monoclinic FeP2O6 (C2/c) by r2SCAN+U -> magnetic moment per formula unit 0.00 μB
monoclinic AgP4Br (P2_1) by r2SCAN -> magnetic moment per formula unit 0.00 μB
tetragonal Ti4CrFeC4H2 (P4mm) by PBEsol -> magnetic moment per formula unit 0.59 μB
tetragonal ScFeH4 (P4/mmm) by r2SCAN -> magnetic moment per formula unit 0.00 μB
ZrCd7Sn8Sb8As8 (P1) by r2SCAN+rVV10 -> magnetic moment per formula unit 0.00 μB
triclinic SrMgNi(PO4)2 (P-1) by r2SCAN+U -> magnetic moment per formula unit 0.00 μB
monoclinic Na2GeSe3 (P2_1/c) by r2SCAN -> magnetic moment per formula unit 0.00 μB
C14 ScFe2 (P6_3/mmc) by rev-vdW-DF2 -> magnetic moment per formula unit 2.49 μB
tetragonal Rb2CaF4 (I4/mmm) by r2SCAN -> magnetic moment per formula unit 0.00 μB
Pb3V2O8 (R-3m) by PBE -> magnetic moment per formula unit 0.00 μB
monoclinic Rb2TiTaTe6 (P2/c) by PBEsol -> magnetic moment per formula unit 0.00 μB
cubic Rb2NaNiCl6 (Fm-3m) by r2SCAN+rVV10 -> magnetic moment per formula unit 1.0 μB